Computed values

1. La6Bi2As3Te in C2/m: r2SCAN+rVV10 energy above hull 12 meV/atom, cohesive energy 5.19 eV/atom, states at Fermi level 0.23 per eV per atom, unenhanced Sommerfeld coefficient 6.6 mJ/(mol K²), density 6.88 g/cm³, formation energy with spin-orbit coupling -1.677 eV/atom
2. Rb6HgO2 in P-31m: r2SCAN+rVV10 energy above hull 54 meV/atom, cohesive energy 2.02 eV/atom, states at Fermi level 0.43 per eV per atom, unenhanced Sommerfeld coefficient 9.09 mJ/(mol K²), density 3.37 g/cm³, formation energy with spin-orbit coupling -0.757 eV/atom
3. Ir5Zn in P4/mmm: DFT (r2SCAN) energy above hull 38 meV/atom, cohesive energy 6.22 eV/atom, states at Fermi level 0.90 per eV per atom, unenhanced Sommerfeld coefficient 12.72 mJ/(mol K²), density 20.15 g/cm³, formation energy with spin-orbit coupling -0.048 eV/atom
4. FrPdH2 in Cmcm: DFT (r2SCAN) energy above hull 0.0 meV/atom, states at Fermi level 0.15 per eV per atom, unenhanced Sommerfeld coefficient 1.40 mJ/(mol K²), density 5.90 g/cm³, formation energy with spin-orbit coupling -0.297 eV/atom